First-principles data

orthorhombic TlAg2I3 [Cmcm] | SevenNet-0 (machine-learned potential) | volume of the conventional unit cell (Z = 4) 959.5 Å³ | volume per atom 39.98 Å³